Crystal	Space group	Functional	Result
orthorhombic Mo<sub>3</sub>C	Pnma	DFT (PBEsol)	unit cell volume 201.1 Å³; number of atoms in the cell 16
CuHg2ScSe4	I-4	HSE06 hybrid DFT	unit cell volume 430.5 Å³; number of formula units Z 2